| Formula | Space group | Theory | Result |
|---|---|---|---|
| Ta3Mo | P4/mmm | EAM (force field) | cell volume V (4 atoms) 69.21 Å³ |
| indium gallium selenide (InGaSe3) | R32, rhombohedral | r2SCAN | volume of the unit cell (hexagonal axes) 710.4 Å³; number of formula units Z 6 |
| CaSiH6 | R-3, rhombohedral | PBE | conventional cell volume (hexagonal axes, Z = 3) 210.7 Å³ |
| pyrite-type RuO2 | - | revTPSS | unit cell volume (Z = 4) 113.8 Å³ |
| InGeAsS | P3m1, trigonal | r²SCAN+rVV10 | unit cell volume 101.2 Å³; number of atoms in the cell 4; volume per atom 25.29 Å³ |
| AlGa3PSb3 | Pm | PET-OMAD-S (machine-learned potential) | unit cell volume 210.8 Å³; number of atoms in the cell 8 |
| potassium niobium oxide (KNbO3) | R-3, rhombohedral | SevenNet-0+D3(BJ) (machine-learned potential) | volume of the unit cell (hexagonal axes, 30 atoms) 461.7 Å³ |
| cesium palladium sulfide (CsPd6S3) | Cmmm, orthorhombic | r2SCAN | unit cell volume (Z = 4) 872.0 Å³ |
| Ir4Ni2Pd3 intermetallic | Immm, orthorhombic | MACE-MPA-0 (machine-learned potential) | cell volume 251.5 Å³; number of atoms in the cell 18 |
| Mg2Y3In intermetallic | P4/mmm, tetragonal | PBEsol | unit cell volume (Z = 1) 157.0 Å³; volume per atom 26.17 Å³ |
| lanthanum nickel rhodium germanide (La2NiRhGe6) | Amm2, orthorhombic | r2SCAN | cell volume V 386.4 Å³; number of atoms in the cell 20; volume per atom 19.32 Å³ |
| strontium titanium platinum oxide (Sr2TiPtO6) | Fm-3m, cubic | optB88-vdW | volume of the conventional unit cell (Z = 4) 496.9 Å³; volume per atom 12.42 Å³ |
| AuAg2Sn intermetallic | P-6m2, hexagonal | r2SCAN | unit cell volume (Z = 1) 77.98 Å³; volume per atom 19.49 Å³ |
| tantalum molybdenum nitride (Ta5MoN6) | Pmm2, orthorhombic | PET-OMAD-S (machine-learned potential) | volume of the unit cell 126.1 Å³; number of formula units Z 1 |
| ZrVSn intermetallic | I4/mmm, tetragonal | r2SCAN | volume of the conventional unit cell (12 atoms) 242.8 Å³ |
| SrFeO2 | P4/mmm | PBEsol | unit cell volume (4 atoms) 53.36 Å³ |
| InAlS2 | C2/m | SevenNet-0 (machine-learned potential) | unit cell volume 440.4 Å³; number of formula units Z 4 |
| high-temperature La2WO6 | - | optB88-vdW | cell volume V (54 atoms) 823.0 Å³ |
| lutetium scandium gallium nitride (LuSc3GaN5) | R3m, rhombohedral | r2SCAN | cell volume V (hexagonal axes, 30 atoms) 340.7 Å³; volume per atom 11.36 Å³ |
| strontium magnesium phosphide (Sr2MgP2) | Cmc21, orthorhombic | PET-MAD-S 1.6 (machine-learned potential) | conventional cell volume (Z = 4) 539.0 Å³; volume per atom 26.95 Å³ |
| Sr3ZnO | Pm-3m | r2SCAN | unit-cell volume (Z = 1) 137.4 Å³; volume per atom 27.48 Å³ |
| silver manganese indium telluride (AgMnInTe3) | P1, triclinic | r2SCAN | volume of the unit cell (6 atoms) 199.1 Å³ |
| zirconium platinum tin silicide (Zr2Pt2SnSi) | R3m, rhombohedral | PBEsol | cell volume (hexagonal axes, 18 atoms) 358.9 Å³ |
| nickel phosphide (Ni3P4) | C2/m, monoclinic | PBE | unit-cell volume (Z = 2) 182.8 Å³ |
| IrB3S3 | R-3, rhombohedral | r2SCAN | cell volume (hexagonal axes) 508.6 Å³; number of atoms in the cell 42 |
| lanthanum yttrium aluminum nitride (La2YAlN) | P4/mmm, tetragonal | PBEsol | cell volume V (Z = 1) 120.5 Å³ |
| scandium zirconium titanium phosphide (ScZrTi2P2) | I4mm, tetragonal | r²SCAN-L | volume of the conventional unit cell (Z = 2) 198.1 Å³; volume per atom 16.50 Å³ |
| GeSn5N8 | I-4, tetragonal | PET-OMat-S (machine-learned potential) | volume of the unit cell 411.5 Å³; number of formula units Z 2 |
| SiGe | P63/mmc, hexagonal | RPBE | cell volume V 76.78 Å³; number of formula units Z 2; volume per atom 19.20 Å³ |
| Y2CrCo2Al | C2/m | PET-OMat-S (machine-learned potential) | volume of the conventional unit cell 203.1 Å³; number of atoms in the cell 12 |
| Hg4MgS4Te | Imm2, orthorhombic | PBEsol | unit-cell volume 527.8 Å³; number of formula units Z 2; volume per atom 26.39 Å³ |
| YCoSn | Pnma | r2SCAN | cell volume 252.8 Å³; number of formula units Z 4 |